Calculated properties

crystal; symmetry; functional; result
3R-MoS₂; -; derived from perturbation theory for the dielectric response (r²SCAN); "refractive index for light polarised along the slowest principal axis 3.85; average Born effective charge of Mo -0.74 e"
tetragonal PbCaPoTe; P4/mmm; derived from perturbation theory for the dielectric response (r²SCAN); "refractive index for light polarised along the slowest principal axis 4.33; average Born effective charge of Pb 6.04 e"
rhombohedral InBiTe₃; R3m; derived from perturbation theory for the dielectric response (r²SCAN); "refractive index for light polarised along the slowest principal axis 4.53; average Born effective charge of Bi 4.77 e"
rhombohedral BiLiSe₂; R-3m; derived from perturbation theory for the dielectric response (r²SCAN); "refractive index for light polarised along the slowest principal axis 3.46; average Born effective charge of Bi 4.84 e"